elpasolite-type AgKCs$_{2}$F$_{6}$ by MACE-MPA-0 (machine-learned potential) -> unit cell volume (40 atoms) 848.9 Å³, volume per atom 21.22 Å³
graphite (C) (P63/mmc) by GFN1-xTB (tight binding) -> unit cell volume (4 atoms) 34.22 Å³
NaNCO (#160) by r²SCAN -> volume of the conventional unit cell (hexagonal axes) 165.5 Å³, number of atoms in the cell 12
ordered Cd$_{0.25}$Hg$_{0.75}$Te (#215) by PBEsol -> unit-cell volume 276.2 Å³, number of atoms in the cell 8
U$_{3}$Si$_{2}$C$_{2}$ (#139) by r²SCAN (remark: doubtful) -> unit cell volume 230.8 Å³, number of atoms in the cell 14
BeCd$_{2}$Br$_{6}$ (#15) by r2SCAN+rVV10 -> unit cell volume 1063 Å³, number of atoms in the cell 36, volume per atom 29.53 Å³
HfYB$_{4}$ (#191) by r²SCAN -> unit cell volume (6 atoms) 65.49 Å³
Cu2InGaS4 (I-4) by PBEsol -> volume of the conventional unit cell 311.8 Å³, number of formula units Z 2, volume per atom 19.48 Å³
β-InSe (#194) by r2SCAN+rVV10 -> conventional cell volume (Z = 4) 235.4 Å³
Co$_{2}$BaAs$_{2}$ (#139) by PBEsol -> unit cell volume 186.8 Å³, number of atoms in the cell 10
Al2InGaO6 (P-6m2) by LDA -> volume of the conventional unit cell 107.2 Å³, number of formula units Z 1
Mg$_{3}$Sb$_{2}$ (#164) by MS2 -> cell volume V (Z = 1) 129.7 Å³